{"formula": "Ga3Mn", "sg": "Fmmm", "xc": "DFT-HSE06", "remark": "another spin order may be lower", "M_tot per f.u. [Bohr magnetons]": 3.98}
{"formula": "Co5Ir2Pt3", "sg": "P3m1", "xc": "DFT-r2SCAN", "remark": "another spin order may be lower", "total spin moment [μB/formula unit]": 11.48}
{"formula": "Ru3Sn7", "sg": "Im-3m", "xc": "DFT-r2SCAN", "magnetic moment [μB per formula unit]": 0.00}
{"formula": "Ca3Rh4Sn4", "sg": "I-43m", "xc": "DFT-r2SCAN", "net magnetisation [μB per formula unit]": 0.00}
{"formula": "Ce3(BO3)2Cl3", "sg": "P63/m", "xc": "r2SCAN+U", "net moment per formula unit [μB]": 3.00}
{"formula": "Al4La", "sg": "I4/mmm", "xc": "DFT-r2SCAN", "magnetic moment per formula unit [μB]": 0.00}
{"formula": "Y3Rh2CoGa8", "sg": "Immm", "xc": "DFT-PBE", "remark": "another spin order may be lower", "net magnetic moment [μB per formula unit]": 0.57}
{"formula": "O8P2Pb3", "sg": "Cm", "xc": "DFT-PBE", "net magnetisation [μB per formula unit]": 0.00}